{"compound": "Ti4Rh7Si6", "space_group": "#229", "method": "r²SCAN", "elastic stiffness constant C11 [GPa]": 332, "elastic stiffness constant C12 [GPa]": 145, "elastic stiffness constant C44 [GPa]": 103}
{"compound": "SrNi2Ti2O7", "space_group": "#42", "method": "r2SCAN+U", "elastic stiffness constant C44 [GPa]": 87.6, "elastic stiffness constant C55 [GPa]": 30.8, "elastic stiffness constant C66 [GPa]": 91.7}
{"compound": "TlAgS", "space_group": "#62", "method": "r²SCAN", "elastic stiffness constant C44 [GPa]": 13.8, "elastic stiffness constant C55 [GPa]": 14.4, "elastic stiffness constant C66 [GPa]": 11.4}
{"compound": "Sc4In2CN", "space_group": "#164", "method": "r²SCAN", "elastic stiffness constant C11 [GPa]": 203, "elastic stiffness constant C12 [GPa]": 61.2, "elastic stiffness constant C13 [GPa]": 39.5, "elastic stiffness constant C33 [GPa]": 205, "elastic stiffness constant C44 [GPa]": 59.0, "elastic stiffness constant C14 [GPa]": -1.6}
{"compound": "Ag3Zn2F8", "space_group": "#12", "method": "r²SCAN", "elastic stiffness constant C46 [GPa]": 11.7}
{"compound": "CrNpOS2", "space_group": "#12", "method": "r²SCAN", "elastic stiffness constant C44 [GPa]": 69.4, "elastic stiffness constant C55 [GPa]": 58.7, "elastic stiffness constant C66 [GPa]": 68.1, "elastic stiffness constant C15 [GPa]": -2.6, "elastic stiffness constant C25 [GPa]": -13.5, "elastic stiffness constant C35 [GPa]": 0.9}
{"compound": "Ca3Ni2Sn3", "space_group": "C2/m", "method": "r²SCAN", "elastic stiffness constant C44 [GPa]": 24.4, "elastic stiffness constant C55 [GPa]": 16.9, "elastic stiffness constant C66 [GPa]": 41.7, "elastic stiffness constant C15 [GPa]": 1.4, "elastic stiffness constant C25 [GPa]": -2.5, "elastic stiffness constant C35 [GPa]": -1.1}
{"compound": "Sr3Rh2", "space_group": "Cmmm", "method": "r²SCAN", "elastic stiffness constant C44 [GPa]": 20.8, "elastic stiffness constant C55 [GPa]": 14.8, "elastic stiffness constant C66 [GPa]": 17.3}
{"compound": "ScHfSi2", "space_group": "#38", "method": "r²SCAN", "elastic stiffness constant C44 [GPa]": 75.3, "elastic stiffness constant C55 [GPa]": 57.5, "elastic stiffness constant C66 [GPa]": 146}
{"compound": "SrAg2SnSe2S2", "space_group": "C2", "method": "r2SCAN+rVV10 and r2SCAN", "elastic stiffness constant C11 [GPa]": 59.2, "elastic stiffness constant C12 [GPa]": 39.0, "elastic stiffness constant C13 [GPa]": 25.6, "elastic stiffness constant C22 [GPa]": 97.3, "elastic stiffness constant C23 [GPa]": 33.6, "elastic stiffness constant C33 [GPa]": 51.5}
{"compound": "HfV2H4", "space_group": "#88", "method": "r²SCAN", "elastic stiffness constant C16 [GPa]": 9.1}
{"compound": "CaAl2Si6O16·5H2O", "space_group": "P21", "method": "r²SCAN", "elastic stiffness constant C11 [GPa]": 90.8, "elastic stiffness constant C12 [GPa]": 21.7, "elastic stiffness constant C13 [GPa]": 25.9, "elastic stiffness constant C22 [GPa]": 87.3, "elastic stiffness constant C23 [GPa]": 46.9, "elastic stiffness constant C33 [GPa]": 138}
{"compound": "CuSeO4·H2O", "space_group": "#2", "method": "r²SCAN", "elastic stiffness constant C11 [GPa]": 96.0, "elastic stiffness constant C12 [GPa]": 32.3, "elastic stiffness constant C13 [GPa]": 20.8, "elastic stiffness constant C22 [GPa]": 97.6, "elastic stiffness constant C23 [GPa]": 33.4, "elastic stiffness constant C33 [GPa]": 63.6}
{"compound": "C7H7Ag2BrO8S", "space_group": "#2", "method": "r2SCAN+rVV10", "elastic stiffness constant C24 [GPa]": 6.9, "elastic stiffness constant C25 [GPa]": 4.4, "elastic stiffness constant C26 [GPa]": 0.3, "elastic stiffness constant C34 [GPa]": 0.6, "elastic stiffness constant C35 [GPa]": 4.6, "elastic stiffness constant C36 [GPa]": -1.7}
{"compound": "La8Co3Ru", "space_group": "Cm", "method": "r²SCAN", "elastic stiffness constant C11 [GPa]": 47.3, "elastic stiffness constant C12 [GPa]": 21.5, "elastic stiffness constant C13 [GPa]": 20.0, "elastic stiffness constant C22 [GPa]": 52.5, "elastic stiffness constant C23 [GPa]": 19.1, "elastic stiffness constant C33 [GPa]": 53.4}
{"compound": "Y3NiSi3", "space_group": "#12", "method": "r²SCAN", "elastic stiffness constant C44 [GPa]": 78.8, "elastic stiffness constant C55 [GPa]": 56.7, "elastic stiffness constant C66 [GPa]": 71.6}
{"compound": "Cs2Se5", "space_group": "P212121", "method": "r2SCAN+rVV10", "elastic stiffness constant C44 [GPa]": 3.9, "elastic stiffness constant C55 [GPa]": 5.4, "elastic stiffness constant C66 [GPa]": 6.7}
{"compound": "KH3Cl4", "space_group": "#167", "method": "r²SCAN", "elastic stiffness constant C11 [GPa]": 22.4, "elastic stiffness constant C12 [GPa]": 8.7, "elastic stiffness constant C13 [GPa]": 7.3, "elastic stiffness constant C33 [GPa]": 18.0, "elastic stiffness constant C44 [GPa]": 4.8, "elastic stiffness constant C14 [GPa]": -0.6}
{"compound": "Ni2PtSi", "space_group": "#69", "method": "r²SCAN", "elastic stiffness constant C44 [GPa]": 89.4, "elastic stiffness constant C55 [GPa]": 119, "elastic stiffness constant C66 [GPa]": 82.8}
{"compound": "LaPdGa5", "space_group": "#123", "method": "r²SCAN", "elastic stiffness constant C11 [GPa]": 151, "elastic stiffness constant C12 [GPa]": 32.5, "elastic stiffness constant C13 [GPa]": 47.7, "elastic stiffness constant C33 [GPa]": 148, "elastic stiffness constant C44 [GPa]": 38.0, "elastic stiffness constant C66 [GPa]": 35.2}
{"compound": "TiRuAl", "space_group": "Cmcm", "method": "r²SCAN", "elastic stiffness constant C11 [GPa]": 324, "elastic stiffness constant C12 [GPa]": 141, "elastic stiffness constant C13 [GPa]": 104, "elastic stiffness constant C22 [GPa]": 225, "elastic stiffness constant C23 [GPa]": 117, "elastic stiffness constant C33 [GPa]": 333}
{"compound": "MnAuSn", "space_group": "#216", "method": "r²SCAN", "elastic stiffness constant C11 [GPa]": 114, "elastic stiffness constant C12 [GPa]": 78.7, "elastic stiffness constant C44 [GPa]": 38.1}
{"compound": "Ca5NbN5", "space_group": "#8", "method": "r²SCAN", "elastic stiffness constant C11 [GPa]": 149, "elastic stiffness constant C12 [GPa]": 61.4, "elastic stiffness constant C13 [GPa]": 58.9, "elastic stiffness constant C22 [GPa]": 162, "elastic stiffness constant C23 [GPa]": 58.1, "elastic stiffness constant C33 [GPa]": 174}
{"compound": "Rb3AuGe4", "space_group": "#59", "method": "r²SCAN", "elastic stiffness constant C11 [GPa]": 32.4, "elastic stiffness constant C12 [GPa]": 11.5, "elastic stiffness constant C13 [GPa]": 8.9, "elastic stiffness constant C22 [GPa]": 26.3, "elastic stiffness constant C23 [GPa]": 9.2, "elastic stiffness constant C33 [GPa]": 79.3}
{"compound": "Ba2Ca2Bi3", "space_group": "#12", "method": "r2SCAN+rVV10", "elastic stiffness constant C44 [GPa]": 21.2, "elastic stiffness constant C55 [GPa]": 15.2, "elastic stiffness constant C66 [GPa]": 18.0, "elastic stiffness constant C15 [GPa]": -9.9, "elastic stiffness constant C25 [GPa]": 2.8, "elastic stiffness constant C35 [GPa]": -2.1}
{"compound": "C2H6CdCl2N10", "space_group": "#14", "method": "r2SCAN+rVV10", "elastic stiffness constant C44 [GPa]": 18.9, "elastic stiffness constant C55 [GPa]": 12.3, "elastic stiffness constant C66 [GPa]": 5.2, "elastic stiffness constant C15 [GPa]": 2.5, "elastic stiffness constant C25 [GPa]": 7.7, "elastic stiffness constant C35 [GPa]": 12.0}
{"compound": "La3PdSi2", "space_group": "#62", "method": "r²SCAN", "elastic stiffness constant C44 [GPa]": 39.1, "elastic stiffness constant C55 [GPa]": 28.2, "elastic stiffness constant C66 [GPa]": 34.0}
{"compound": "MgCr2Pd8", "space_group": "#12", "method": "r²SCAN", "elastic stiffness constant C11 [GPa]": 249, "elastic stiffness constant C12 [GPa]": 130, "elastic stiffness constant C13 [GPa]": 86.9, "elastic stiffness constant C22 [GPa]": 206, "elastic stiffness constant C23 [GPa]": 129, "elastic stiffness constant C33 [GPa]": 247}
{"compound": "Sr2Au5Al5", "space_group": "#38", "method": "r²SCAN", "elastic stiffness constant C11 [GPa]": 134, "elastic stiffness constant C12 [GPa]": 48.5, "elastic stiffness constant C13 [GPa]": 62.7, "elastic stiffness constant C22 [GPa]": 122, "elastic stiffness constant C23 [GPa]": 71.6, "elastic stiffness constant C33 [GPa]": 132}
{"compound": "AgInTeSe", "space_group": "#9", "method": "r2SCAN+rVV10", "elastic stiffness constant C11 [GPa]": 68.7, "elastic stiffness constant C12 [GPa]": 32.5, "elastic stiffness constant C13 [GPa]": 43.3, "elastic stiffness constant C22 [GPa]": 70.5, "elastic stiffness constant C23 [GPa]": 44.2, "elastic stiffness constant C33 [GPa]": 58.5}
{"compound": "Ba2Gd2Co4O11", "space_group": "#10", "method": "r2SCAN+U", "elastic stiffness constant C44 [GPa]": 94.3, "elastic stiffness constant C55 [GPa]": 60.8, "elastic stiffness constant C66 [GPa]": 72.9, "elastic stiffness constant C15 [GPa]": 0.2, "elastic stiffness constant C25 [GPa]": -0.9, "elastic stiffness constant C35 [GPa]": 1.2}
{"compound": "BaBiO2F", "space_group": "#11", "method": "r²SCAN", "elastic stiffness constant C44 [GPa]": 21.0, "elastic stiffness constant C55 [GPa]": 10.0, "elastic stiffness constant C66 [GPa]": 16.4, "elastic stiffness constant C15 [GPa]": -4.9, "elastic stiffness constant C25 [GPa]": -4.2, "elastic stiffness constant C35 [GPa]": -12.1}